DFT (r2SCAN) gives the 151Eu Mössbauer effect in SrEuTl2 in P4/mmm, No. 123 a europium isomer shift referenced to EuF3 of -8.6 mm/s, a signed quadrupole coupling constant (QCC) of Eu of 3.03 mm/s, a principal EFG component Vzz at the Eu site of 2.41 ×10²¹ V/m² and a ηQ(Eu) of 0.12.
DFT (r2SCAN) gives the 151Eu Mössbauer effect in Fr3EuF6 in R-3m, No. 166 a europium isomer shift referenced to EuF3 of 2.3 mm/s.